{"compound": "Li₃AlGa₂O₆", "space_group": "C2/m, no. 12", "method": "DFT (LDA)", "remark": "doubtful: it includes the strain energy of another functional's geometry", "energy of mixing from LiAlO2 and LiGaO2 in the R-3m structure [meV/atom]": 7.704}